## O6TeWZn (P3)
r²SCAN results
density: 6.61 g/cc
ΔE vs. competing phases: 76 meV/atom
cohesive energy (E_coh): 4.90 eV/atom

## NaCaIBr2 (C2/m)
r2SCAN+rVV10 results
magnetization M: 0.00 μB/atom